r2SCAN+rVV10 predicts that Cs2LiAmBr6 (No. 225) has an effective density of states in the valence band at 300 K of 3.6e+20 cm⁻³, a splitting between the top valence band and the next same-spin band of 0.00 eV and an E_VBM − E_VBM(opposite spin) of 0.89 eV. r2SCAN+U predicts that CrV(P2O7)2 (P1) has an effective density of states in the valence band at 300 K of 1.6e+20 cm⁻³, a splitting between the top valence band and the next same-spin band of 0.23 eV and an E_VBM − E_VBM(opposite spin) of 0.97 eV.